Simulation summary

CuPdYLa (space group F-43m) / r2SCAN meta-GGA / ΔEf -0.47 eV per atom
GaBaSiH (space group R3m) / HSE06+D3 / ΔEf -0.45 eV per atom
AgLa5Si2 (space group I4/mcm) / r2SCAN meta-GGA / ΔEf -0.49 eV per atom
Ca2AgC (space group Cmcm) / r2SCAN+rVV10 (remark: doubtful: it includes the strain energy of another functional's geometry) / ΔEf 0.19 eV per atom